Computed values

With GFN1-xTB (tight binding), we obtain for InAl5PAs5 (Cm) a volume of the unit cell of 533.9 Å³, a number of atoms in the cell of 24 and a volume per atom of 22.25 Å³. Calculations on GeSi6 (R3m) with CHGNet 0.3.0 (machine-learned potential) yield a cell volume (hexagonal axes) of 875.9 Å³ and a number of atoms in the cell of 42. With HSE06, we obtain for ZnSnTe2 (R3m) a unit cell volume (hexagonal axes, 12 atoms) of 388.4 Å³. With r2SCAN, we obtain for Co3Ni2Ir6 (P-1) a volume of the conventional unit cell (11 atoms) of 141.3 Å³. With PET-OMat-S (machine-learned potential), we obtain for FeNiB2 (Amm2) a unit cell volume (8 atoms) of 63.60 Å³. Calculations on CoPt2 (I41/amd) with r2SCAN yield a volume of the conventional unit cell of 340.3 Å³, a number of atoms in the cell of 24 and a volume per atom of 14.18 Å³. With PBEsol, we obtain for Al2SiO (I-42d) a volume of the conventional unit cell of 247.1 Å³ and a number of formula units Z of 4. Calculations on Ca3Pd6Bi5 (Pmmn) with r2SCAN yield a conventional cell volume of 648.2 Å³ and a number of formula units Z of 2. Calculations on MgTiF6 (magnesium hexafluorotitanate) (R-3) with r2SCAN yield a unit cell volume (hexagonal axes, Z = 3) of 317.8 Å³. With r2SCAN, we obtain for ZrTiCu2 (Fm-3m) a volume of the conventional unit cell of 255.4 Å³, a number of formula units Z of 4 and a volume per atom of 15.96 Å³. With r2SCAN, we obtain for Ba2AgO2Cl (R-3m) a unit-cell volume (hexagonal axes) of 468.2 Å³ and a number of atoms in the cell of 18. Calculations on zinc-blende aluminum phosphide with WC yield a unit cell volume of 164.0 Å³, a number of formula units Z of 4 and a volume per atom of 20.49 Å³.